Compound; Space group; Theory; Shear modulus of elasticity [GPa]; Young's modulus E [GPa]
PbPa2ZrO8; I-4; DFT (r2SCAN); 39; 108